First-principles data

Within DFT-r2SCAN, ruarsite (RuAsS) (at 600 kelvin) is found to have a lattice thermal conductivity (a) of 16 W/(m K), a lattice thermal conductivity (b) of 14 W/(m K) and a lattice thermal conductivity (c) of 16 W/(m K).